Simulation summary

Crystal & Space group & System & Method & Isomer shift against Ru metal (Ru) [mm/s] & Quadrupole coupling (Ru) [mm/s] & Field gradient Vzz (Ru) [×10²¹ V/m²] & Field gradient's asymmetry (Ru) \\
\hline
MoRuY & Imma & 99Ru Mössbauer spectrum & DFT (r2SCAN) & 0.12 & -0.40 & -5.14 & 0.25 \\